{"formula": "HfRu in contact with AlN (000-1)", "xc": "r2SCAN with HSE06 band edges", "remark": "this method failed its lab check", "Schottky barrier height for electrons [eV]": 2.44, "Schottky barrier height for holes [eV]": 3.16}